DFT (r2SCAN) gives In₂ZrF₁₁ (space group Ibam) a mh* along c of 9.4 m0, a m*h,a of 10 m0 and a hole eff. mass (b direction) of 20 m0. DFT (r2SCAN) predicts that CaBi₇Ti₆O₂₄ (space group P1) has a hole effective mass mh* at 9° from [010] of 2.8 m0 and a hole effective mass at 9 degrees from the direction perpendicular to the bc plane of 8.4 m0.